Simulation summary

IrGe2 (No. 225); r2SCAN meta-GGA; volume of the unit cell 207.1 Å³; number of atoms in the cell 12
α-CuSCN; r2SCAN+D4; volume of the unit cell (32 atoms) 506.9 Å³; volume per atom 15.84 Å³
CaPb2SnTe4 (No. 166); HSE06 hybrid DFT; volume of the unit cell (hexagonal axes, Z = 3) 806.9 Å³
Zr2W2Mn3 (P6/mmm); r2SCAN meta-GGA; volume of the unit cell (7 atoms) 113.3 Å³; volume per atom 16.19 Å³
ZrSeTe (No. 12); r2SCAN+D3(BJ); volume of the unit cell (12 atoms) 341.5 Å³
Cu2GaAlO4 (No. 10); PBE+U; volume of the unit cell 88.06 Å³; number of formula units Z 1
Cs2HfF6 (No. 225); HSEsol; volume of the unit cell 778.3 Å³; number of formula units Z 4; volume per atom 21.62 Å³
Ba2NiPtO6 (No. 156); CHGNet 0.3.0+D3(BJ) (machine-learned potential) (remark: doubtful); volume of the unit cell (Z = 1) 142.7 Å³
LaIr2Zn2 (I4/mmm); BLYP; volume of the unit cell (10 atoms) 194.2 Å³
TmZnSn2 (No. 129); r2SCAN meta-GGA; volume of the unit cell 185.3 Å³; number of formula units Z 2; volume per atom 23.16 Å³
LuAgMo2O8 (No. 164); DFT (PBEsol); volume of the unit cell (12 atoms) 193.5 Å³
RuCoSi2 (No. 4); DFT (PBE); volume of the unit cell (8 atoms) 97.97 Å³